Calculated properties

triclinic Ag₂CuPO₄ (P1) was studied in DFT (r2SCAN), where its theoretical least direct gap slope with log volume equals 1.45 eV and its hydrostatic bulk modulus equals 74.2 GPa.